First-principles data

When rhombohedral Cu3Pd3Se8 (R-3m) is calculated with r²SCAN, the mean interband ε2 from 800 to 2500 nm is 26.
When orthorhombic TaW3Mo4 (Immm) is calculated with r²SCAN, the mean interband ε2 from 800 to 2500 nm is 30.